HfSe₅ (Cmcm, no. 63) by r2SCAN+rVV10 → opaque-surface solar absorptance α_sol 57 %, daylight transmittance of a 10 nm film 39 %, width of the hyperbolic region 0.00 eV, average interband ε₂ between 800 and 2500 nm 20
CuInTe₂ (R3m, no. 160) by r2SCAN+rVV10 → opaque-surface solar absorptance α_sol 67 %, daylight transmittance of a 10 nm film 51 %, width of the hyperbolic region 0.00 eV, average interband ε₂ between 800 and 2500 nm 4.9